Calculated properties

HSE06 gives Mg2CdAs2 (Ibca) a calculated band-gap energy of 1.4 eV.
HSE06 predicts that Ga8Al3(100) surface (C2/m) (thickness t = 8.5 Å) has a calculated band-gap energy of 0.0 eV.
r2SCAN predicts that Ca2Au6Si3 (P-62m) has a calculated band-gap energy of 0.0 eV.
HISS gives FeCo2B(010) surface (Pnma) (thickness t = 16.3 Å) a calculated band-gap energy of 0.0 eV.
GW (G0W0@r²SCAN) gives Ba2Si5N8 (Pmn21) (start: r²SCAN) a calculated band-gap energy of 4.7 eV. Experimentally, it has an optical gap of 4.0 eV (approximate, reflection spectra).
r²SCAN+rVV10 gives La2NiSb (Pnma) a calculated band-gap energy of 0.0 eV.
HSE06 gives MnCo2Al (Fm-3m) a calculated band-gap energy of 0.0 eV.
HSE06 gives CsPaCl6 (F-43m) a calculated band-gap energy of 4.3 eV.
HSE06 predicts that Tl2Cr3Te6 (C2/m) has a calculated band-gap energy of 0.0 eV.
HSE06 gives SrIn2F6 (C2/c) a calculated band-gap energy of 3.9 eV.
r2SCAN gives LaTaPt2Sn2 (Pmn21) a calculated band-gap energy of 0.7 eV.
LDA predicts that ordered CdS0.5Te0.5 (P-4m2) has a calculated band-gap energy of 0.4 eV.
r²SCAN+rVV10 gives ScSnTe3 (P2_1/m) a calculated band-gap energy of 0.0 eV.
PBE0-1/3 gives Ba2SeH2 (P-3m1) a calculated band-gap energy of 4.1 eV.
GW (G0W0@r²SCAN) gives ordered MgTe0.5Se0.5 (R3m) a calculated band-gap energy of 3.5 eV.
r²SCAN+rVV10 gives Ag3Cu (I4/mmm) a calculated band-gap energy of 0.0 eV.
HSE06 predicts that ZrOTe (P4/nmm) has a calculated band-gap energy of 1.3 eV.
HSE06 predicts that Na4Y2ScInS8 (C2/m) (+1% biaxial strain in the (100) plane) has a calculated band-gap energy of 2.2 eV.
HSE06 gives Ga4SnSb2Te (Fmm2) (I-42m order) a calculated band-gap energy of 0.7 eV.
r²SCANh predicts that LiAuAs2 (C2/m) has a calculated band-gap energy of 0.7 eV.
SOGGA gives TiCuRhGa (F-43m) a calculated band-gap energy of 0.0 eV.
HSE06 predicts that Ba2MnTiO6 (Fm-3m) has a calculated band-gap energy of 2.8 eV.
PBEsol gives BaCa2Au2 (I4/mmm) a calculated band-gap energy of 0.0 eV.
HSE06 predicts that BiNiAtO6 (P-31c) has a calculated band-gap energy of 1.2 eV.